Calculated properties

| crystal | space group | functional | result |
|---|---|---|---|
| C24H24N4O4Si | P-1 | r2SCAN+rVV10 | electron mass (at 5° from the normal to the ab plane) 3.6 m_e; electron mass (at 17° from b) 35 m_e; electron mass (at 17° from the normal to the bc plane) 41 m_e |
| C<sub>5</sub>H<sub>7</sub>Cl<sub>3</sub>N<sub>2</sub>O | P2<sub>1</sub>/c, No. 14 | r2SCAN+rVV10 | electron mass (at 17° from [10−1]) 2.5 m_e; electron mass (at 22° from the normal to the bc plane) 4.8 m_e; electron mass (along b) 15 m_e |
| Na3Al2As3 | Cmcm | DFT (r2SCAN) | electron mass (along c) 0.35 m_e; electron mass (along b) 0.65 m_e; electron mass (along a) 0.66 m_e |
| CsAgFe<sub>2</sub>I<sub>8</sub> | P-3, No. 147 | r2SCAN+U+rVV10 | electron mass (in the ab plane) 12 m_e; electron mass (along c) 6.8 m_e |
| K<sub>4</sub>CdBr<sub>6</sub> | R-3c, No. 167 | r2SCAN+rVV10 | electron mass (in the ab plane) 0.47 m_e; electron mass (along c) 0.45 m_e |
| NaMnAs2O7 | C2 | r2SCAN+U | electron mass (at 21° from [101]) 1.0 m_e; electron mass (along b) 1.5 m_e; electron mass (along [10−1]) 8.2 m_e |
| Mg<sub>3</sub>MoN<sub>4</sub> | C2/m, No. 12 | DFT (r2SCAN) | electron mass (at 30° from c) 1.6 m_e; electron mass (along b) 1.6 m_e; electron mass (at 30° from the normal to the bc plane) 2.4 m_e |
| Ba<sub>3</sub>In<sub>2</sub>NpO<sub>9</sub> | P-3m1, No. 164 | DFT (r2SCAN) | electron mass (in the ab plane) 20 m_e; electron mass (along c) 46 m_e |